Task: estimate the DFT (r2SCAN) result for rhombohedral Mg12Ga6Sn in R-3.
Answer: product of resistivity and electron mean free path along the least favourable axis 15.6 ×10⁻¹⁶ Ω m²

Task: estimate the r²SCAN with HSE06 band edges result for H(i) in hexagonal Na3As in P6_3/mmc (in the growth that favours it most).
Answer: formation energy with the Fermi level at midgap 0.73 eV

Task: estimate the DFT (r2SCAN) result for tetragonal Zr2Pt9Bi in P4/mmm.
Answer: product of resistivity and electron mean free path along the least favourable axis 72.6 ×10⁻¹⁶ Ω m²

Q: What does PET-OMat-S (machine-learned potential) give for tetragonal Cs4Ca4AsPSb2 in I4mm?
A: The B0 is 17 GPa.

Q: What does MS2 give for tetragonal AuInPd2 in P4/mmm?
A: The ΔEf is -0.41 eV atom⁻¹.

Q: What does DFT (r2SCAN) give for tetragonal ScPd14Cu in P4/mmm?
A: The reflectivity (450 nm) is 58 %, the reflectivity (550 nm) is 65 %, the reflectivity (633 nm) is 69 % and the reflectivity (650 nm) is 70 %.

Task: estimate the DFT (r2SCAN) result for tetragonal Sr2Pt4Zn3Sn in P-4m2.
Answer: mean atomic volume 20.3 Å^3/atom

Task: estimate the r²SCAN shifted to the HSE06 gap result for LiGaSi in F-43m.
Answer: direct optical absorption coefficient α at λ = 589 nm 0.00 per μm and η_max of an ideal 0.5 μm thick solar cell (direct transitions only) 2.6 %

Task: estimate the DFT (r2SCAN) result for monoclinic Sc3Co2Ga4 in C2/m.
Answer: largest on-site spin moment (sphere-integrated) 1.33 μB

Task: estimate the DFT (r2SCAN) result for tetragonal BaPtAuZn2 in I4mm.
Answer: second-order elastic constant C11 102 GPa, second-order elastic constant C12 40.6 GPa, second-order elastic constant C13 70.3 GPa, second-order elastic constant C33 93.3 GPa, second-order elastic constant C44 26.1 GPa and second-order elastic constant C66 10.0 GPa

Q: What does DFT (r2SCAN) give for monoclinic SrAgRu2O8 in C2/m (remark: has imaginary modes; may be too low, without LO-TO splitting)?
A: The largest phonon frequency in the Brillouin zone is 860 cm⁻¹.

Q: What does DFT (r2SCAN) give for orthorhombic Ni3Si2 in Fdd2?
A: The unscreened free-carrier plasma energy ħω_p is 3.25 eV, the smallest eigenvalue of the unscreened plasma frequency tensor is 2.74 eV, the lowest-energy plasmon is 20.93 eV, the opaque-surface solar absorptance α_sol is 44 %, the daylight transmission at 10 nm thickness is 24 % and the spectral width of the hyperbolic regime is 0.00 eV.

Task: estimate the DFT (r2SCAN) result for cubic K3Mn4F12 in Im-3m.
Answer: mean combined spin moment of each Mn atom and the polarization it induces 4.74 μB

Task: estimate the r²SCAN+rVV10 result for rhombohedral Na4In3SbSe8 in R-3m.
Answer: nearest-neighbour bond length d(In–Se) 2.77 Å, nearest-neighbour bond length d(Sb–Se) 2.85 Å and nearest-neighbour bond length d(Na–Se) 2.94 Å

Task: estimate the DFT (r2SCAN) result for gamma-Ni31Si12.
Answer: shear modulus 75.7 GPa, Young's modulus of elasticity 204 GPa, Poisson coefficient 0.35, crystal density 7.82 g/cm3, incompressibility K 223 GPa and elastic anisotropy index Aᵁ 0.09
When Ni31Si12 (P321) is measured, the density is 7.58 g/cm³ (γ, Ni31Si12 type). When Ni31Si12 (P321) is measured, the Young's modulus is 177 GPa (average in polycrystalline thin film).

Q: What does DFT (r2SCAN) give for monoclinic CsVO2(SeO3) in P2_1?
A: The ωLO,max is 995 cm⁻¹.